Ti2IrRh5 (I4/mmm, #139) / PET-OMAD-S (machine-learned potential) / unit cell volume (16 atoms) 220.0 Å³ / volume per atom 13.75 Å³
Fe7Ga (Fm-3m, #225) / PET-OMat-S (machine-learned potential) / unit cell volume (32 atoms) 384.9 Å³ / volume per atom 12.03 Å³
B20 PtAl / EAM (force field) / unit cell volume 122.5 Å³ / number of atoms in the cell 8
LuCuS2 (P3m1, #156) / r²SCAN / unit cell volume 77.72 Å³ / number of atoms in the cell 4